Calculated properties

Formula  Symmetry  System  Theory  Site-averaged isomer shift δ_IS (rel. to InSb) [mm/s]
Ce1 Fe1 Sb2  C2/m  antimony-121 Mössbauer spectra  DFT (r2SCAN)  0.38
SnSb4Se7  P-3m1  121Sb Mössbauer spectrum  r2SCAN+rVV10  -7.25